First-principles data

Calculations on AsMnS (space group Pmn21) with DFT (PBE) yield a unit-cell volume (6 atoms) of 86.88 Å³.
Calculations on Pb2Si (space group Imm2) with DFT-LDA yield a unit cell volume (Z = 4) of 392.0 Å³.
With DFT (PBEsol), we obtain for cubic perovskite LiO3Ta a conventional cell volume of 60.61 Å³ and a number of atoms in the cell of 5.
With DFT (PBEsol), we obtain for Ga3Ge3Tc2 (space group P21/c) a cell volume (16 atoms) of 284.0 Å³.
Calculations on B3Pt (space group P-6m2) with DFT-LDA yield a conventional cell volume (Z = 1) of 34.56 Å³.
With r2SCAN meta-GGA, we obtain for Ca2ZrPbO6 (space group R3) a volume of the conventional unit cell (hexagonal axes) of 409.9 Å³, a number of formula units Z of 3 and a volume per atom of 13.66 Å³.
Calculations on Au2Ni5Rh4 (space group P-1) with MACE-MPA-0 (machine-learned potential) yield a unit-cell volume (Z = 1) of 148.8 Å³.
With LDA+U, we obtain for LuMn2Si2 (space group I4/mmm) a conventional cell volume (10 atoms) of 142.7 Å³.
With PET-OMat-S (machine-learned potential), we obtain for hcp Cr (space group P63/mmc) a unit cell volume (2 atoms) of 23.83 Å³ and a volume per atom of 11.91 Å³.
Calculations on AlGaO4Zn (space group P3m1) with r2SCAN meta-GGA yield a cell volume V (7 atoms) of 70.70 Å³ and a volume per atom of 10.10 Å³.
Calculations on Li2O6PbTe (space group C2) with r²SCAN+rVV10 yield a unit-cell volume (20 atoms) of 240.0 Å³.
With DFT (PBEsol), we obtain for CaAu4ZnIn (space group I-4m2) a unit-cell volume of 265.5 Å³ and a number of atoms in the cell of 14.
Calculations on Sn3CdS4 (space group Pm-3m) with DFT (PBEsol) yield a unit-cell volume (Z = 1) of 181.1 Å³.
Calculations on AuCuLaSi2 (space group I-4m2) with r2SCAN meta-GGA yield a volume of the conventional unit cell of 183.3 Å³, a number of atoms in the cell of 10 and a volume per atom of 18.33 Å³.
Calculations on Cs2O3Pb2 (space group R-3m) with HSE06 hybrid DFT yield a volume of the conventional unit cell (hexagonal axes) of 582.3 Å³ and a number of atoms in the cell of 21.
With DFT (PBEsol), we obtain for Cu5Si (space group P-62m) a conventional cell volume (6 atoms) of 68.48 Å³.